Calculated properties

## Ag3PdZn4 (R-3m)
DFT-PBE results
unit-cell volume (hexagonal axes, Z = 3): 380.5 Å³

## SnSe (tin selenide) (P63mc)
rVV10 results
unit cell volume: 242.6 Å³
number of formula units Z: 4
volume per atom: 30.33 Å³

## Al6VGaO12 (R3)
SevenNet-l3i5 (machine-learned potential) results
cell volume V (hexagonal axes): 550.6 Å³
number of formula units Z: 3

## CdPtF6 (R-3)
PET-OMat-S (machine-learned potential) results
cell volume V (hexagonal axes, 24 atoms): 358.8 Å³

## Ba2RuO2Se2 (C2/m)
DFT-r2SCAN results
unit cell volume: 311.2 Å³
number of atoms in the cell: 14

## Tl6SeI4 (thallium selenoiodide) (P4/mnc)
revPBE results
remark: it relaxed far from the starting structure
unit cell volume (Z = 2): 1071 Å³
volume per atom: 48.68 Å³

## RaBa3Ta2O9 (P3)
DFT-r2SCAN results
cell volume V (15 atoms): 252.1 Å³

## CsRb2TcO4 (I-42m)
DFT-HSE06 results
unit cell volume (Z = 2): 355.9 Å³
volume per atom: 22.24 Å³

## Ba2CuAu (R3m)
DFT-HSE06 results
unit cell volume (hexagonal axes, 12 atoms): 471.8 Å³

## KMo2O6 (P4/mmm)
r²SCAN+U results
volume of the conventional unit cell (Z = 1): 114.8 Å³

## Sr3Pt2Sn2 (Pbcm)
DFT-r2SCAN results
unit cell volume (28 atoms): 772.0 Å³

## wurtzite gallium phosphide (P63mc)
SCAN results
cell volume V: 80.94 Å³
number of formula units Z: 2
volume per atom: 20.24 Å³

## β-InSe (P63/mmc)
MACE-MPA-0+D3(BJ) (machine-learned potential) results
cell volume (8 atoms): 242.8 Å³
volume per atom: 30.35 Å³

## HfPtCu2 (P4/mmm)
DFT-HSE06 results
cell volume V (Z = 1): 61.54 Å³

## HoFe2Al2Ge (P6/mmm)
DFT-PBE results
conventional cell volume (18 atoms): 284.0 Å³
volume per atom: 15.78 Å³

## LiCr(SeO3)2 (P3)
r²SCAN+U results
unit cell volume (10 atoms): 129.6 Å³
volume per atom: 12.96 Å³

## NaEu3(SO4)4 (Pm)
DFT-r2SCAN results
volume of the unit cell (24 atoms): 295.2 Å³
volume per atom: 12.30 Å³

## TlSbBr6 (C2/m)
DFT-r2SCAN results
cell volume V: 608.2 Å³
number of atoms in the cell: 16
volume per atom: 38.01 Å³

## TaVMn (Imma)
DFT-r2SCAN results
cell volume V (12 atoms): 170.8 Å³

## VWRhNi (Pmmm)
DFT-HSE06 results
cell volume V (4 atoms): 52.08 Å³
volume per atom: 13.02 Å³

## K2Pd3Ge3 (P4/nmm)
r²SCAN+rVV10 results
unit cell volume (Z = 2): 348.6 Å³

## ordered Ba0.5Sr0.5Au2 (P6/mmm)
WC results
unit cell volume (6 atoms): 153.9 Å³

## K2SrZn2Se3S (P1)
DFT-PBEsol results
remark: doubtful: it relaxed to a cell whose proportions differ from the given one's by over 8%
unit cell volume: 245.7 Å³
number of formula units Z: 1
volume per atom: 27.30 Å³

## CaZnGa2Al (I-4m2)
DFT-r2SCAN results
volume of the unit cell (Z = 2): 190.9 Å³
volume per atom: 19.09 Å³